B5N3As2 [Cm] was studied in revTPSS (remark: doubtful: it includes the strain energy of another functional's geometry), where its formation energy equals -0.15 eV/atom.

Within DFT-r2SCAN, CuZn3C2 [P3m1, No. 156] is found to have a formation energy of 0.06 eV/atom.

PtSn2 [P21/c, No. 14] was studied in r²SCAN-L (remark: doubtful: it includes the strain energy of another functional's geometry), where its formation energy equals -0.39 eV/atom.

Experimentally, PdTe (kotulskite, P63/mmc) has a formation enthalpy of -37.7 kJ/mol, or -0.195 eV/atom (298.15 K). Within DFT (LDA), PdTe [Fm-3m, No. 225] is found to have a formation energy of -0.30 eV/atom.

Within DFT-r2SCAN, Ba4GaAl3 [Pmm2, No. 25] is found to have a formation energy of -0.26 eV/atom.

Within DFT-r2SCAN, KScSe2 [R-3m, No. 166] is found to have a formation energy of -1.88 eV/atom.

HfMoC [P31m, No. 157] was studied in DFT-r2SCAN, where its formation energy equals -0.52 eV/atom.

Within DFT-r2SCAN, Zr2GaC [P63/mmc, No. 194] is found to have a formation energy of -0.83 eV/atom.

InAl2N3 [Cmc21] was studied in HSE06+D3, where its formation energy equals -1.06 eV/atom.

CsInZrF6 [C2, No. 5] was studied in PET-MAD-S 1.6 (machine-learned potential), where its formation energy equals -3.35 eV/atom.

Within SevenNet-0 (machine-learned potential), Ba2MgS3 [P-3m1, No. 164] is found to have a formation energy of -1.78 eV/atom.

Within DFT-r2SCAN, Sr3Ga2O6 [I4/mmm, No. 139] is found to have a formation energy of -2.65 eV/atom.